DFT-r2SCAN predicts that Mn3Co2 (space group R-3m) has a NN Mn–Co separation of 2.47 Å.
r2SCAN+rVV10 predicts that Cu2MgSnSSe3 (space group Cm) has a calculated bandgap energy of 0.3 eV.
DFT-r2SCAN gives CuPtTeO6 (space group C2/c) (at 300 K) a median speed of heat-carrying phonons along the highest-κ direction of 2.3 km/s and a median lifetime of phonons carrying heat along the best-conducting direction of 14 ps.
DFT-PBEsol predicts that scheelite-type BaWO4 has a frequency of the highest optical mode at Γ with LO–TO splitting of 919 cm⁻¹.